Computed values

| crystal | symmetry | system | theory | defect's donor level by HSE06, below the conduction-band bottom [eV] | distance of the anion vacancy's deepest level from a band edge, by HSE06 [eV] |
|---|---|---|---|---|---|
| TiGeO$_4$ | I-4m2 | O monovacancy | the study of a defect in HSE06 (with r2SCAN's lattice and size correction) | 0.53 | 0.53 |